DFT results

We ran r²SCAN+rVV10 on the (100) surface of Sr3Ga2As4 (C2/c) and found that its surface energy per unit area is 0.72 J/m².

When the (010) facet of Ca2ScSbO6 (No. 14) (top layer 2 O, then Ca) is calculated with DFT (r2SCAN), the surface energy per unit area is 1.52 J/m².

We ran DFT (r2SCAN) on the (11-20) facet of V2AlC (No. 160) (8.6 Å thick) and found that its surface energy per unit area is 2.97 J/m².

We ran DFT (r2SCAN) on the (10-11) facet of Ho5Ge3C (No. 193) (top layer a half layer of C, then Ho) and found that its surface energy per unit area is 1.17 J/m².

When the (001) facet of Zr4NbN4 (No. 87) is calculated with DFT (r2SCAN), the surface energy per unit area is 1.67 J/m².

When the (010) surface of beta-Ga2Se3 (Cc) is calculated with DFT (r2SCAN), the surface energy per unit area is 0.38 J/m².

We ran DFT (r2SCAN) on the (20-1) facet of CsTh2(PO4)3 (No. 15) (top layer O, then O and O) and found that its surface energy per unit area is 0.44 J/m².

When the (21-30) facet of Ti2CrC3 (No. 194) is calculated with DFT (r2SCAN), the surface energy per unit area is 2.77 J/m².